Compound  Space group  Case  Theory  Frequency below which heat is carried (50%) [cm-1]  Frequency below which heat is carried (90%) [cm-1]
ScNbPd2Sn2  Pmn21, #31  at 600 K  r²SCAN  52  101
BiCd2SbO6  R3, #146  at 300 K  r²SCAN  43  132
SrY2O4 (strontium yttrium oxide)  Fd-3m, #227  at 600 K  r²SCAN  58  155
Li2CrVO4  C2/m  at 600 K  r²SCAN+U  141  432
CuInW2O8  C2/c, #15  at 600 K  r²SCAN  56  363
Ba3Si2P4  C2/c  at 300 K  r²SCAN+rVV10  33  107
ScRhF6  R-3, #148  at 600 K  r²SCAN  69  288
CaAg2V4O12  P4/nbm  at 300 K  r²SCAN  49  256